Computed values

RuBi (Pnma, no. 62) by PBEsol => electronic DOS in a window of about ±0.4 eV centered on the Fermi energy 0.957 states/eV per atom
Sr2RhPt3Sn4 (P-4m2, no. 115) by r2SCAN => E_form -0.81 eV atom⁻¹
PbTe2 (Pa-3, no. 205) by r2SCAN+rVV10 and r2SCAN => αe 0.717, conduction-band polaron binding energy 9.0 meV, electron polaron effective mass 0.45 m0, hole Fröhlich coupling constant 0.493, polaronic binding energy of a hole 6.2 meV, m* (hole polaron) 0.21 m0
monoclinic hafnium oxide, Ba–La complex (Ba_Hf–La_Hf) by HSE06 => metastable (2-/3-) level relative to the valence band maximum 1.66 eV, metastable (2-/3-) level's depth below the conduction band minimum 4.02 eV
ZrP2O6F2(0001) (P-3m1, no. 164), top layer F, then P by r2SCAN+rVV10 => cleavage energy 18.3 meV/Å², isotropic surface stress f (tensile positive) 0.2 N/m
ML GaSe supported on graphite by r2SCAN+rVV10 with HSE06 band edges (remark: this method failed a lab check: a barrier's change between two contacts, against spectra) => Schottky barrier Φn 1.21 eV, Schottky barrier Φp 1.777 eV
K2Li2SeTe (P4mm) by r2SCAN => computed lowest direct band-gap energy E_dir 3.015 eV
Ti4MoIr3 (I4/mmm, no. 139) by vdW-DF-cx (remark: without LO-TO splitting) => maximum zone-center phonon frequency (no LO-TO splitting) 354 cm⁻¹
CaPdGa5 (P4/mmm, no. 123) by r2SCAN => imaginary part of the dielectric constant due to interband transitions at 3 eV 13, imaginary part of the dielectric constant due to interband transitions at 5 eV 5.4
Y6C3Te2 (C2/m, no. 12) by r2SCAN => DOS at EF with SOC 0.30 per eV per atom
LiSb(BO3)2 (P21/c, no. 14) by r2SCAN => computed min. direct gap (incl. SOC) 4.38 eV
AcCN2F (P21/m, no. 11), Sb replacing C (Sb_C), 1 in 6 by r2SCAN => total magnetic moment per cell 1 μ_B, highest spin moment of any atom 0.305 μ_B